First-principles data

Task: estimate the r²SCAN result for the V_S[0] defect in α-Zr2N2S (sulfur chemical potential at its upper limit).
Answer: unrelaxed formation energy 4.02 eV and change of net moment 0.1 μB

Q: What does r²SCAN give for La2RhCu3As4 (P-4m2)?
A: The unscreened plasma energy of free electrons is 3.99 eV, the least unscreened plasma energy over polarisations is 2.95 eV, the lowest plasmon is 15.31 eV, the sunlight absorbed by an opaque piece is 45 %, the daylight through a 10 nm film is 27 % and the width of hyperbolic range is 0.00 eV.

Q: What does r²SCAN+rVV10 give for AgUBr6 (C2)?
A: The distance to the next valence band of its spin is 0.00 eV.

Q: What does r²SCAN give for Sc3CoSi2 (Pnma)?
A: The states at the Fermi level per eV per atom of its element (Sc 3d) is 0.53, the states at the Fermi level per eV per atom of its element (Co 3d) is 0.60 and the states at the Fermi level per eV per atom of its element (Si 3p) is 0.20.

Q: What does r²SCAN, Reuss's bound at 300 K give for calcite-type chromium(III) borate?
A: The Reuss bulk modulus at 300 K by r2SCAN is 199.9 GPa.

Task: estimate the r²SCAN result for Cu3Zn2Ga (Cmmm).
Answer: electrons per atom (filled shells, Ga 4p) 3.1 and band centre from the Fermi level (filled shells, Ga 4p) -4.33 eV

Q: What does r²SCAN give for a nearest-neighbor B_Ga–S_N pair in GaN (gallium(III) nitride)?
A: The lowest energy found relative to the nearest pair (charge +1, 3.23 Å apart) is 1.09 eV, the lowest energy found relative to the nearest pair (charge +1, 3.73 Å apart) is 0.87 eV, the lowest energy found relative to the nearest pair (charge +1, 3.74 Å apart) is 0.79 eV and the lowest energy found relative to the nearest pair (charge +1, 4.54 Å apart) is 0.65 eV.

Task: estimate the r²SCAN result for Ca8N4S (F-43m) (T = 300 K).
Answer: median free path (heat carriers) 33 nm, median speed (heat carriers) 3.4 km/s and median lifetime (heat carriers) 9.0 ps